Computed values

| Formula | Space group | Functional | Result |
|---|---|---|---|
| Nb-1212 (Sr2GdCu2NbO8) | I4/mcm, no. 140 | r2SCAN+U | volume of the conventional unit cell (56 atoms) 696.6 Å³; volume per atom 12.44 Å³ |
| Sr3CuRhO6 | C2/c, no. 15 | DFT (r2SCAN) | volume of the conventional unit cell 599.3 Å³; number of formula units Z 4 |
| Al5As2P3 | R3m | DFT-PBEsol | volume of the conventional unit cell (hexagonal axes, 30 atoms) 641.5 Å³ |
| rock-salt TaC | Fm-3m, no. 225 | DFT (r2SCAN) | volume of the conventional unit cell 88.86 Å³; number of atoms in the cell 8 |